DFT results

r2SCAN+U+rVV10 gives monoclinic iron palladium chloride FePdCl5 (space group C2/c) a m*h,b of 3.5 m_0, a hole mass mh at 7 degrees from [101] of 5.0 m_0 and a hole mass mh at 10 degrees from [10−1] of 11 m_0.
r2SCAN+rVV10 predicts that monoclinic K2NH5 (space group Cm) has an effective hole mass along a direction tilted 16° from the normal to the a–b plane of 1.2 m_0, a m*h,b of 2.0 m_0 and a hole band mass in a direction inclined at 16° to [100] of 4.0 m_0.
r2SCAN+rVV10 predicts that Pb2CdSnCl8 (space group P2/m) has a m*h,b of 1.2 m_0, a hole mass mh at 14 degrees from [101] of 1.4 m_0 and a hole mass mh at 16 degrees from [10−1] of 3.9 m_0.
r2SCAN+rVV10 gives Pb2Sb2Te5 (space group P-3m1) a basal-plane hole effective mass of 0.13 m_0 and a hole eff. mass (c direction) of 0.70 m_0.
r2SCAN+rVV10 predicts that monoclinic C6H14N2O9 (space group C2/c) has a m*h,b of 1.9 m_0.
r2SCAN predicts that rhombohedral CaAl2O7B2 (space group R32) has a basal-plane hole effective mass of 18 m_0 and a hole eff. mass (c direction) of 3.5 m_0.
r2SCAN predicts that Na7O2(PO4) (space group Ibam) has a mh* (∥ a) of 6.6 m_0 and a m*h,b of 34 m_0.
r2SCAN+U+rVV10 gives KPbMnCl5 (space group C2/c) a hole eff. mass (c direction) of 1.0 m_0, an effective hole mass mh along the reciprocal axis a* of 8.6 m_0 and a m*h,b of 15 m_0.